r2SCAN+rVV10 gives tin-119 Mössbauer spectra of monoclinic SnLaLiTe3 (space group P21/m) a Sn IS vs. CaSnO3 or SnO2 of 3.70 mm/s, a quadrupole splitting (QS) at the Sn site of 0.46 mm/s, a principal EFG component Vzz at the Sn site of -5.41 ×10²¹ V/m² and an asymmetry parameter of the electric field gradient at Sn of 0.46.
r²SCAN predicts that tin-119 Mössbauer spectra of orthorhombic Sn2RuCa (space group Cmcm) has a Sn IS vs. CaSnO3 or SnO2 of 1.81 mm/s, a quadrupole splitting (QS) at the Sn site of -1.38 mm/s, a principal EFG component Vzz at the Sn site of 16.6 ×10²¹ V/m² and an asymmetry parameter of the electric field gradient at Sn of 0.17.
r²SCAN predicts that the 119Sn Mössbauer spectrum of Ba2Rh2Sn2N (space group C2/m) has a Sn IS vs. CaSnO3 or SnO2 of 1.95 mm/s, a quadrupole splitting (QS) at the Sn site of -1.03 mm/s, a principal EFG component Vzz at the Sn site of 11.0 ×10²¹ V/m² and an asymmetry parameter of the electric field gradient at Sn of 0.93.
r²SCAN gives the 119Sn Mössbauer spectrum of CaFeSn(PO4)3 (space group R3c) a Sn IS vs. CaSnO3 or SnO2 of -0.28 mm/s, a quadrupole splitting (QS) at the Sn site of -0.03 mm/s, a principal EFG component Vzz at the Sn site of 0.31 ×10²¹ V/m² and an asymmetry parameter of the electric field gradient at Sn of 0.00.